Calculated properties

| Formula | Space group | System | Method | Calculated band gap [eV] | lab value |
|---|---|---|---|---|---|
| Ba2InSnS5 | Cmc2_1, orthorhombic | - | HSE06 | 0.00 | - |
| BeV4Se8 | F-43m, cubic | - | HSE06 | 0.97 | - |
| ordered SnPtS2Te1.5Se0.5 | Cm, monoclinic | - | rVV10 | 0.00 | - |
| ordered HgTe0.8S0.2 | R3m, rhombohedral | - | HSE06+D3 | 0.00 | - |
| Ca5Al2Si3O14 | C2/c, monoclinic | - | r2SCAN | 5.57 | - |
| Rb2CuZnF6 | I4/mmm | - | HSE06 | 4.63 | - |
| cadmium(II) selenide | P4_2/mnm, tetragonal | biaxially strained by +3% in the (100) plane | PBE0 | 1.95 | unstrained CdSe (P63mc): band gap = 1.8 eV (295 K) |
| orthorhombic sodium borofluoride | - | -1.2% strain applied along the [001] axis | PBEsol | 8.01 | - |
| sphalerite zinc telluride | - | biaxially strained by -1.5% in the (001) plane | DD-RSH-CAM | 2.64 | unstrained ZnTe (F-43m): band gap = 2.26 eV (bulk) |
| NaCuZnF6 | P-31c, trigonal | - | HSE06 | 3.82 | - |
| HfTiCSi | Pm, monoclinic | biaxially strained by +2% in the (100) plane | PBEsol | 0.00 | - |
| Hf3TiIn | Imm2, orthorhombic | - | N12 | 0.00 | - |
| W7N8 | Ama2, orthorhombic | - | r2SCAN | 0.00 | - |
| Nb3SI6Br | P3m1 | - | HSE06 | 1.22 | - |
| SrPdF6 | Fm-3m, cubic | +3% (001) biaxial strain, out-of-plane dimension fixed | LDA | 2.03 | - |
| Ba2Sr2P2O | I4/mmm | - | HSE06 | 1.28 | - |
| Na4U3S8 | R-3m | - | HSE06 | 2.31 | - |
| Nb2VPd | P4/mmm, tetragonal | - | r2SCAN | 0.00 | - |
| MnGeO | Pmn2_1, orthorhombic | - | HSE06 | 0.00 | - |
| LiB | P63/mmc | - | HSEsol | 0.00 | - |
| Sr2Pd2In3 | C2/m, monoclinic | - | r2SCAN | 0.00 | - |
| TlHTe | P-1, triclinic | - | HISS | 1.10 | - |
| Ra2CaReO6 | Fm-3m, cubic | - | HSE06 | 1.13 | - |
| aluminium tetraoxycarbide | Cmc2_1, orthorhombic | +1% axial strain along [100] at fixed cross-section | PBEsol | 3.71 | - |